Simulation summary

MgZn2O3 (Immm, no. 71)
functional: SevenNet-l3i5 (machine-learned potential)
volume of the unit cell: 120.3 Å³
number of atoms in the cell: 12

Sc4ZrHg (P4/mmm, no. 123)
functional: HSE06
unit-cell volume: 143.2 Å³
number of atoms in the cell: 6

open-framework silicon (Si24)
functional: spline MEAM (force field)
unit cell volume: 504.3 Å³
number of atoms in the cell: 24

W2Mo8AlNi (P-1, no. 2)
functional: HISS
conventional cell volume: 179.9 Å³
number of formula units Z: 1

LiLaSiS4 (I-4, no. 82)
functional: r2SCAN+rVV10
unit cell volume: 302.4 Å³
number of atoms in the cell: 14

SrNiTeO6 (P312, no. 149)
functional: MACE-MPA-0 (machine-learned potential)
unit-cell volume: 122.8 Å³
number of formula units Z: 1
volume per atom: 13.65 Å³

FeRhIrPt (Pmmm, no. 47)
functional: r2SCAN
cell volume: 55.76 Å³
number of atoms in the cell: 4

Ti33Ge2Si13 (F222, no. 22)
functional: r2SCAN
volume of the unit cell: 3012 Å³
number of formula units Z: 4

(N3S4)(NO3) (Fmm2, no. 42)
functional: r2SCAN+D4
cell volume: 743.2 Å³
number of formula units Z: 4
volume per atom: 16.89 Å³

Sn4SbTe7 (P-3m1, no. 164)
functional: r2SCAN+rVV10
cell volume V: 384.7 Å³
number of formula units Z: 1

TaNbP2 (P4/mmm)
functional: PBEsol
unit-cell volume (4 atoms): 63.18 Å³
volume per atom: 15.80 Å³

Sc3Zn4SnSi (P-6, no. 174)
functional: rMS-RPBEl
unit cell volume: 161.4 Å³
number of atoms in the cell: 9